Computed values

r2SCANh, of the electrons alone, at long wavelengths run on GeNb2O5S [Cc, no. 9] finished: birefringence = 0.270, refractive index = 2.545
r2SCAN, of the electrons alone, at long wavelengths run on Ca3Ti2O7 [Pnma, no. 62] finished: birefringence = 0.043, refractive index = 2.212; vs measured: Ca3Ti2O7 (Cmc21): refractive index 2.16 (at 589 nm, along c)